DFT results

According to r2SCAN0, chalcopyrite CuGaSe2 (at 1 gigapascals) has a calculated electronic band gap of 2.3 eV. Experiment gives CuGaSe2 (I-42d) at ambient pressure a band gap of 1.69 eV (single crystal).

According to LDA, Ga2B2AsPSb2 (space group C2) has a calculated electronic band gap of 0.2 eV.

According to HSE06, Fr2NaUCl6 (space group Fm-3m) has a calculated electronic band gap of 2.9 eV.

At the HSE06 level, SrMgAg2In2 (space group P-3m1) (ε_biax = +0.5% in the (0001) plane) shows a calculated electronic band gap of 0.0 eV.

According to MS2, GaAl2P2Sb (space group I-4m2) (ε_biax = +1% in the (001) plane) has a calculated electronic band gap of 1.3 eV.

According to HSE06, GeO2 (space group C2221) has a calculated electronic band gap of 5.4 eV. In the lab, GeO2 (rutile, P42/mnm) shows an optical gap of 5.35 eV (direct-allowed transition).

According to HSE06, PuTiF7 (space group P21) has a calculated electronic band gap of 2.2 eV.

At the HSE06 level, C20H34N6NiO4 (space group P-1) shows a calculated electronic band gap of 3.0 eV.

According to r²SCAN, an Ag8In3(1 1 0) slab (space group C2/m) (slab thickness = 7.4 Å) has a calculated electronic band gap of 0.0 eV.

According to r²SCAN, ScCuOTe (space group R-3m) (remark: doubtful: the gap is so narrow that the bands may be crossed or inverted) has a calculated electronic band gap of 0.1 eV.

At the LAK level, TiW2AlC2 (space group P63/mmc) shows a calculated electronic band gap of 0.0 eV.

According to GW (G₀W₀@r2SCAN), In2Se2S (space group I41md) has a calculated electronic band gap of 2.9 eV.

At the r2SCAN+rVV10 level, Li2SiS3 (space group Cmc21) shows a calculated electronic band gap of 3.4 eV.

At the rVV10 level, LaCuOTe (space group P4/nmm) shows a calculated electronic band gap of 1.2 eV. Experiment gives LaCuOTe (P4/nmm) a band gap of 2.31 eV (P4/nmm, 298 K, bulk).

At the HSE06 level, CoSc6Se5 (space group C2/m) shows a calculated electronic band gap of 0.3 eV.

According to HSE06, Ag7MgAl7TcF32 (space group P1) has a calculated electronic band gap of 3.9 eV.